DFT results

ZrPtSi2 [Pmn21] was studied in PBEsol, where its unit-cell volume equals 123.7 Å³, its number of formula units Z equals 2 and its volume per atom equals 15.46 Å³.
LuNi4Ga [F-43m] was studied in rMS-RPBEl, where its unit cell volume equals 315.9 Å³ and its number of formula units Z equals 4.
Within PET-OMat-S (machine-learned potential), PbSi4C5 [R3m] is found to have a cell volume (hexagonal axes, 30 atoms) of 357.8 Å³.
Hf3Fe2Ga6 [Pmmn] was studied in r²SCAN, where its unit-cell volume equals 351.6 Å³ and its number of atoms in the cell equals 22.
Within PET-MAD-S 1.6 (machine-learned potential), WV2C3 [Cm] is found to have a unit cell volume (12 atoms) of 115.4 Å³.
KICl [P1] was studied in PBEsol, where its unit cell volume equals 236.5 Å³ and its number of atoms in the cell equals 6.
Within PBEsol, Nb2TiVSe8 [C2/m] is found to have a conventional cell volume of 489.6 Å³ and a number of formula units Z of 2.
LiMn6Zn2Ge4 [Amm2] was studied in r²SCAN, where its unit cell volume (Z = 2) equals 394.4 Å³.
Pa3Ni3Sn4 [I-43d] was studied in r²SCAN, where its unit cell volume (40 atoms) equals 826.8 Å³.
In4AlPSb4 [R3m] was studied in r2SCAN+SOC, where its unit cell volume (hexagonal axes) equals 961.2 Å³ and its number of atoms in the cell equals 30.
Within PBE, RbYS2 [R-3m] is found to have a cell volume (hexagonal axes, 12 atoms) of 332.0 Å³.
MgCdTe2 [R3m] was studied in PBE, where its unit-cell volume (hexagonal axes) equals 421.2 Å³ and its number of formula units Z equals 3.
BaPt4Cd [F-43m] was studied in r²SCAN, where its unit-cell volume (Z = 4) equals 469.9 Å³ and its volume per atom equals 19.58 Å³.
orthorhombic RuB2 was studied in HSE06, where its unit cell volume equals 52.88 Å³, its number of atoms in the cell equals 6 and its volume per atom equals 8.814 Å³.
NaSnClBr2 [P4/mmm] was studied in PBEsol, where its unit cell volume (Z = 1) equals 179.3 Å³ and its volume per atom equals 35.85 Å³.
Within r2SCAN+rVV10, ZrW2N4 [P-31m] is found to have a volume of the conventional unit cell of 237.7 Å³ and a number of formula units Z of 3.
Within r²SCAN, Ba3TaO4(AsO4) [R3m] is found to have a unit cell volume (hexagonal axes) of 650.1 Å³ and a number of formula units Z of 3.
NiSnSb2 [R3m] was studied in LDA, where its cell volume (hexagonal axes) equals 327.6 Å³, its number of atoms in the cell equals 12 and its volume per atom equals 27.30 Å³.
Within r2SCAN+rVV10, Cs4RbAu2Cl3 [P4/mmm] is found to have a cell volume of 343.7 Å³, a number of atoms in the cell of 10 and a volume per atom of 34.37 Å³.
Within r²SCAN, V2SiO5 [P-1] is found to have a cell volume (Z = 4) of 330.9 Å³.
Within r²SCAN, Mo2WPt6Cu3 [Cmmm] is found to have a unit cell volume (24 atoms) of 343.4 Å³.
Within PBEsol, ZnCd3Te4 [P-43m] is found to have a cell volume of 260.4 Å³ and a number of formula units Z of 1.
Fe2Pt3PdNi2 [Pmm2] was studied in EAM (force field), where its unit cell volume (Z = 1) equals 102.3 Å³.
KLiCrO4 [I-4] was studied in HSE06, where its cell volume (14 atoms) equals 247.5 Å³ and its volume per atom equals 17.68 Å³.
ScPt2In [I-4m2] was studied in MACE-MPA-0 (machine-learned potential), where its unit cell volume (Z = 2) equals 141.7 Å³ and its volume per atom equals 17.72 Å³.
Within rev-vdW-DF2, ReMoVSe5Te [Cm] is found to have a unit cell volume (Z = 2) of 380.9 Å³ and a volume per atom of 21.16 Å³.
Within HSE06, Cu3VTe4 [P-43m] is found to have a cell volume V (Z = 1) of 213.6 Å³.
AgCu2SbS4 [I-4] was studied in HSE06, where its cell volume (Z = 2) equals 339.0 Å³ and its volume per atom equals 21.19 Å³.
Within PBE, B1 CaS is found to have a conventional cell volume (Z = 4) of 187.1 Å³.
Within r²SCAN, Ca2InAl2Si3O12F [P21/m] is found to have a volume of the conventional unit cell of 472.9 Å³ and a number of formula units Z of 2.
orthorhombic CaZrO3 [Pnma] was studied in r2SCAN+rVV10, where its conventional cell volume equals 256.0 Å³ and its number of formula units Z equals 4.
BaSrF2 [R-3m] was studied in PET-MAD-S 1.6 (machine-learned potential), where its unit cell volume (hexagonal axes) equals 340.9 Å³, its number of formula units Z equals 3 and its volume per atom equals 28.40 Å³.